| Crystal | Space group | Functional | Result |
|---|---|---|---|
| tetragonal CuNi₃ | I4/mmm | r²SCAN | unit cell volume 85.68 Å³; number of formula units Z 2; volume per atom 10.71 Å³ |
| rhombohedral Hg₅Mg₂S₇ | R3m | PBEsol | unit cell volume (hexagonal axes, Z = 3) 1030 Å³; volume per atom 24.52 Å³ |
| rock-salt ClLi | - | rev-vdW-DF2 | unit cell volume 132.6 Å³; number of formula units Z 4 |
| tetragonal NiSb₂Tb | P4/nmm | PBEsol | unit cell volume (8 atoms) 170.3 Å³ |
| ZnCo(SeO3)2 | P21 | r²SCAN+U | unit cell volume 297.2 Å³; number of formula units Z 2; volume per atom 14.86 Å³ |
| tetragonal AlCu₂Te₄Tl | I4̄2m | PBEsol | unit cell volume 458.6 Å³; number of atoms in the cell 16; volume per atom 28.66 Å³ |
| rhombohedral Co₃CuNi₃ | R3̄m | r²SCAN | unit cell volume (hexagonal axes) 453.6 Å³; number of formula units Z 6 |
| tetragonal ordered BaI₀.₅Br₁.₅ | P4̄m2 | PBEsol | unit cell volume 232.7 Å³; number of atoms in the cell 6 |
| trigonal HOTi₂ | P3̄m1 | r²SCAN | unit cell volume (Z = 1) 37.20 Å³ |
| hexagonal BaMo₂S₆Zr | P6̄ | r²SCAN | unit cell volume 233.1 Å³; number of atoms in the cell 10; volume per atom 23.31 Å³ |
| orthorhombic CdCu₂SiTe₄ | Aem2 | PET-OMat-S+D3(BJ) (machine-learned potential) | unit cell volume 877.0 Å³; number of formula units Z 4 |
| orthorhombic HgMg₂Sr₂ | Immm | r²SCAN | unit cell volume (10 atoms) 325.4 Å³ |